DFT results

DFT-r2SCAN predicts that the (100) facet of orthorhombic dicobalt phosphide (terminated by Co over Co, P, P, Co, Co and Co) has an outer atoms move out from slab middle (Co) of -0.33 Å.
r2SCAN+rVV10 predicts that Ba3HgIn (space group Cmcm) has a volume of 42.0 Å³/atom.
DFT-r2SCAN predicts that LaNb2O6 (space group C2/m) has a magnetic moment of 0.00 μB/atom.
DFT-r2SCAN predicts that V2Co3Pt3 (space group Pmmm) has a nearest neighbours (V–Co) of 2.58 Å and a nearest neighbours (Co–Pt) of 2.59 Å.
DFT-r2SCAN predicts that Y5Si3N9 (space group Cmce) has a nearest neighbours (Si–N) of 1.69 Å and a nearest neighbours (Y–N) of 2.22 Å.
DFT-r2SCAN gives Y2Ir3Ge5 (space group Ibam) a unscreened plasma energy of free electrons of 2.56 eV, a lowest plasmon of 18.75 eV, a sunlight absorbed by an opaque piece of 52 %, a daylight through a 10 nm film of 31 %, a width of hyperbolic range of 0.00 eV and a mean interband ε2 from 800 to 2500 nm of 26.
DFT-r2SCAN gives LaSc5Zn4 (space group P4/mmm) an absorption of a small sphere in water (400 to 700 nm) of 20 μm²/μm³ and an absorption of a small sphere in water (700 to 1350 nm) of 6.0 μm²/μm³.
r2SCAN0 predicts that B5N3PAs (space group Imm2) (shear strain of +0.75% between the [001] and [100] directions) has a calculated smallest direct gap of 2.116 eV, an energy relative to the unstrained cell of 0.386 meV/atom and a shear stress of 2.013 GPa.
r2SCAN+U gives Mn2ZrSnO6 (space group R3) (T = 600 K) a frequency below which heat is carried in 100 nm grains (50%) of 80 cm-1 and a frequency below which heat is carried in 100 nm grains (90%) of 238 cm-1.
r2SCAN with the gap of HSE06, with independent particles gives ilmenite (iron(II) titanate) a film's extinction coefficient k at 193 nm of 0.91 and a film's refractive index n at 193 nm of 2.31.
DFT-r2SCAN gives the (103) facet of CaPtCuSi2 (space group I-4m2) (terminated by Cu over Si) a work function of 3.82 eV.
r2SCAN+rVV10 with HSE06 band edges gives palladium monosilicide (111)/trigonal lanthanum oxide (0001) (remark: this method failed a lab check: a barrier's change between two metals on one substrate) an electron barrier of 1.74 eV and a hole barrier of 3.53 eV.
r2SCAN+U predicts that GeV2O4F2 (space group Pnma) has an electron density of states mass of 10 m_e, an effective density of conduction states at 300 K of 8.4e+20 per cm³, a distance to the next conduction band of its spin of 0.00 eV, a hole mass of 14 m_e, a hole density of states mass of 11 m_e and an effective density of valence states at 300 K of 8.6e+20 per cm³.
DFT-r2SCAN predicts that La2Ni5Si4 (space group Fmmm) has a permittivity at 633 nm (ε1) of 2.7 and a permittivity at 633 nm (ε2) of 12.
DFT-r2SCAN predicts that the (001) facet of Mn6N (space group C2/m) (terminated by half a layer of N over 3 Mn) has a tensile surface stress averaged over directions of 1.1 N/m.
r2SCAN+rVV10 gives gallium germanium telluride (GaGeTe) (space group R-3m) a volume of 27.7 Å³/atom.
DFT-r2SCAN predicts that the (211) facet of AgCd (space group Pm-3m) (remark: perhaps lowered by a distortion) has a surface energy of 0.84 J/m2.
r2SCAN+rVV10 predicts that Li2SnBr6 (space group R-3) has an electron effective mass of 2.30 m_e.
DFT-r2SCAN predicts that Rh7Sn3 (space group C2/m) has an elastic constant (C44) of 110 GPa, an elastic constant (C55) of 73.9 GPa, an elastic constant (C66) of 108 GPa, an elastic constant (C15) of 20.0 GPa, an elastic constant (C25) of 16.4 GPa and an elastic constant (C35) of -21.6 GPa.
r2SCAN + spin-orbit coupling gives n-type carriers in Cu2HgSnTe3Se (space group Cm) (remark: The undoped crystal's own electrons and holes change the coefficient by 10 μV/K or more up to 10¹⁹ per cm³ at 300 K, up to 10²⁰ at 600 K and up to 10²⁰ at 900 K, and the second set's often at heavier doping and lower temperature too. Those values, of which some even have their sign reversed, hang on the overlap, and on giving electrons and holes the same relaxation time. r2SCAN can close a real gap. HSE06 gives these bands a gap of 0.15 eV) a Seebeck coefficient at 900 K (doping 1e+18 per cm³) of -21 μV/K, a Seebeck coefficient at 900 K (doping 1e+19 per cm³) of -27 μV/K, a Seebeck coefficient at 900 K (doping 1e+20 per cm³) of -71 μV/K and a Seebeck coefficient at 900 K (doping 1e+21 per cm³) of -47 μV/K.
DFT-r2SCAN gives Fe77Mo10B13 glass (remark: a learned potential made the glass) a harmonic heat capacity (100 K) of 0.225 J/(g K), a harmonic heat capacity (150 K) of 0.310 J/(g K), a harmonic heat capacity (200 K) of 0.358 J/(g K), a harmonic heat capacity (250 K) of 0.387 J/(g K), a harmonic heat capacity (300 K) of 0.406 J/(g K) and a harmonic heat capacity (400 K) of 0.427 J/(g K).
DFT-HSE06 gives Sr3VO6 (space group Cmc21) a calculated least direct gap of 2.32 eV and a calculated band gap with spin-orbit coupling of 2.32 eV.
DFT-r2SCAN predicts that GeTa3(PO4)6 (space group R3) has a formation energy of -2.55 eV/atom.
DFT-HSE06 predicts that Fr2LiLaBr6 (space group Fm-3m) has a calculated band gap of 5.34 eV.
r2SCAN with HSE06 band edges gives a Si vacancy in InSiO3 (space group P-31m) (in the growth limit that most favours this defect) (remark: further charges may be stable) a formation energy with Fermi level at valence band top (charge +1) of 11.61 eV, a formation energy with Fermi level at valence band top (charge 0) of 12.05 eV, a formation energy with Fermi level at valence band top (charge -1) of 12.98 eV, a formation energy with Fermi level at valence band top (charge -2) of 14.71 eV, a formation energy with Fermi level at valence band top (charge -3) of 16.95 eV and a formation energy with Fermi level at valence band top (charge -4) of 19.52 eV.
DFT-PBEsol gives MgAsTe (space group Pmn21) a lowest optical phonon at the zone centre (negative if imaginary) of 38.35 cm⁻¹.
DFT (LDA) gives InZr6N4 (space group Cmcm) a volume of 14.2 Å³/atom.
r2SCAN+U+rVV10 predicts that C5H18N2O21Se6V3 (space group P1) has an energy above hull of 268 meV/atom and a density of 3.05 g/cm³.
DFT-PBEsol predicts that ZrV4W (space group F-43m) has a lowest optical phonon at the zone centre (negative if imaginary) of 148.5 cm⁻¹.
DFT-HSE06 predicts that C15H18ClNO (space group P21) has a calculated least direct gap of 5.25 eV and a calculated band gap with spin-orbit coupling of 5.25 eV.
DFT-r2SCAN gives NaRaIrH6 (space group F-43m) a mean Bader basin volume (Na) of 11.0 Å³, a mean Bader basin volume (Ra) of 30.2 Å³, a mean Bader basin volume (Ir) of 20.8 Å³ and a mean Bader basin volume (H) of 10.7 Å³.
GLLB-SC predicts that CdBH5 (space group C2/c) has an electron effective mass of 0.65 m_e.